DFT results

Measurements on ZnAl2Se4 (I-4) find a bulk modulus of 43.7 GPa (defect chalcopyrite, second-order Birch-Murnaghan fit, high-pressure X-ray diffraction). With DFT-r2SCAN, we obtain for defect chalcopyrite zinc aluminum selenide a bulk modulus of 45 GPa. Calculations on Ba2Sn (space group Fm-3m) with r2SCAN+rVV10 yield a bulk modulus of 21 GPa. With DFT-r2SCAN, we obtain for elpasolite F6K2NaSc a bulk modulus of 48 GPa. With DFT-PBEsol, we obtain for CsCl-type GaRu a bulk modulus of 227 GPa. With DFT-PBEsol, we obtain for ordered Cd0.5Hg0.5S (space group P3m1) a bulk modulus of 61 GPa. Calculations on cubic dizirconium carbide (space group Fd-3m) with DFT-PBE yield a bulk modulus of 128 GPa. Calculations on Ba2CaIrO6 (space group Fm-3m) with DFT-PBE yield a bulk modulus of 111 GPa. With r2SCAN+rVV10, we obtain for CsNaLa2O4 (space group Pmc21) a bulk modulus of 41 GPa. With r2SCAN+U, we obtain for MnNiO2 (space group R-3m) a bulk modulus of 185 GPa. With DFT-r2SCAN, we obtain for ordered AlP0.5As0.5 (space group P-4m2) a bulk modulus of 83 GPa. Calculations on O8Rb3V (space group I-42m) with DFT-PBEsol yield a bulk modulus of 34 GPa. Calculations on In2AlNAs2 (space group I-4m2) with PET-MAD-S 1.6 (machine-learned potential) yield a bulk modulus of 79 GPa. Calculations on YLuCo6B4 (space group P6/mmm) with PET-OMAD-S (machine-learned potential) yield a bulk modulus of 211 GPa. In experiments on Mg (P63/mmc) at ambient pressure, the bulk modulus is 35.4 GPa (300 K). Calculations on hcp magnesium (pressurized to 0.5 GPa) with DFT-PBEsol yield a bulk modulus of 40 GPa. Calculations on Ba2N2Zn (space group I4/mmm) with r2SCAN+rVV10 yield a bulk modulus of 61 GPa. Calculations on LaZn (space group Pm-3m) with DFT-PBEsol yield a bulk modulus of 52 GPa.